Calculated properties

According to r2SCAN+rVV10, Y8P3Te4Se [R-3m] has an energy above the convex hull of 7 meV atom⁻¹, a cohesive energy of 5.46 eV atom⁻¹, a density of states at the Fermi energy of 0.32 per eV per atom, a bare Sommerfeld coefficient of 12.0 mJ/(mol K²), a density ρ of 5.59 g/cm^3 and a ΔE$_{f}$ with SOC of -1.829 eV atom⁻¹.
At the r²SCAN level, C1 Ca1 Ge1 Y2 [P4/mmm] shows an energy above the convex hull of 86 meV atom⁻¹, a cohesive energy of 4.94 eV atom⁻¹, a density of states at the Fermi energy of 0.07 per eV per atom, a bare Sommerfeld coefficient of 0.85 mJ/(mol K²) and a density ρ of 4.44 g/cm^3.